Calculated properties

HfIrAg$_{2}$ intermetallic (P4/mmm, No. 123) was studied in vdW-DF3-opt2, where its unit cell volume equals 68.25 Å³ and its number of formula units Z equals 1.

Within PET-OMat-S (machine-learned potential), tr3-calcium disilicide is found to have a cell volume V (hexagonal axes, Z = 3) of 203.8 Å³.